Formula & Symmetry & Theory & Result \\
\hline
orthorhombic MgCo$_2$Ga$_3$ & Cmcm & r2SCAN meta-GGA & energy above the hull (EAH) 42 meV per atom; crystal binding energy relative to isolated atoms 3.45 eV atom⁻¹; N(E$_F$) 0.51 per eV per atom; γ$_{band}$ 7.14 mJ/(mol K²); D$_{calc}$ 6.35 g/cc \\
orthorhombic Rb$_2$CoMnSe$_4$ & Fddd & r²SCAN+rVV10 & energy above the hull (EAH) 35 meV per atom; crystal binding energy relative to isolated atoms 3.52 eV atom⁻¹; N(E$_F$) 0.28 per eV per atom; γ$_{band}$ 5.28 mJ/(mol K²); D$_{calc}$ 4.37 g/cc \\
tetragonal Ta$_8$Nb & I4/mmm & r2SCAN meta-GGA & energy above the hull (EAH) 8 meV per atom; crystal binding energy relative to isolated atoms 7.79 eV atom⁻¹; N(E$_F$) 1.30 per eV per atom; γ$_{band}$ 27.54 mJ/(mol K²); D$_{calc}$ 15.77 g/cc; energy of formation including the spin-orbit interaction -0.002 eV atom⁻¹ \\
rhombohedral Sc$_2$Zn$_{15}$Ga$_2$ & R$\bar{3}$m & r2SCAN meta-GGA & energy above the hull (EAH) 18 meV per atom; crystal binding energy relative to isolated atoms 2.09 eV atom⁻¹; N(E$_F$) 0.24 per eV per atom; γ$_{band}$ 10.8 mJ/(mol K²); D$_{calc}$ 6.98 g/cc \\